Calculated properties

With DFT (r2SCAN), we obtain for LaBi3Ge3Se9S3 [R3c] (temperature: 450) a lattice thermal conductivity in its best direction at 450 K by the Boltzmann equation in r2SCAN of 0.28 W/(m K), a mean lattice thermal conductivity with one isotope of each element at 450 K by the Boltzmann equation in r2SCAN of 0.27 W/(m K), a share of the heat-carrying phonons' scattering that is by four-phonon collisions at 450 K by the Boltzmann equation in r2SCAN of 25.0 %, a free path beyond which half of the heat is carried at 450 K by the Boltzmann equation in r2SCAN of 4.9 nm, a lattice thermal conductivity along a at 450 K by the Boltzmann equation in r2SCAN of 0.26 W/(m K) and a lattice thermal conductivity along b at 450 K by the Boltzmann equation in r2SCAN of 0.26 W/(m K).